DFT results

We ran r2SCAN on a random alloy of CaSn0.25Rh0.75O3 (Pnma) and found that its mixing energy is 17.9 meV/atom, its interaction parameter is 0.477 eV per shared site, its net spin moment is 0.15 μB/atom, its density is 5.61 g/cm³ and its volume above Vegard's law is 0.2 %.